First-principles data

K3BiTe3 [P213] by r²SCAN+rVV10 => E_above_hull 0.0 meV atom⁻¹, cohesion energy 2.78 eV/atom, ρ_calc 4.34 g/cc, SOC-corrected formation energy -0.926 eV/atom